Calculated properties

Formula	Symmetry	System	Method	Remark	Result
monoclinic Mg1 O10 P2 Ti2	P21/c	Mg_i	r²SCAN with HSE06 band edges	further charges may be stable	zero phonon line (hole capture at charge +1) 3.41 eV; relaxation energy (hole capture at charge +1) 0.64 eV; mean phonon energy (hole capture at charge +1) 105 meV; lower bound on the Huang Rhys factor (hole capture at charge +1) 6.1; classical barrier to nonradiative capture (hole capture at charge +1) 2.98 eV; emission peak if radiative (hole capture at charge +1) 2.77 eV
rhombohedral PrZnPO	-	-	r²SCAN + spin-orbit coupling	-	undoped Seebeck coefficient (900 K) 26 μV/K
orthorhombic Ge1 Ni3 Si2	Pmm2	-	PET-OMat-S (machine-learned potential)	doubtful; without LO-TO splitting	highest zone-center phonon 412 cm⁻¹
Na2DyWO4(PO4)	Ibca	-	r²SCAN	-	electrons per atom (filled shells, Dy 5d) 1.2; band centre from the valence band top (filled shells, Dy 5d) -2.93 eV; electrons per atom (filled shells, W 5d) 3.2; band centre from the valence band top (filled shells, W 5d) -3.16 eV; electrons per atom (filled shells, P 3p) 1.0; band centre from the valence band top (filled shells, P 3p) -4.65 eV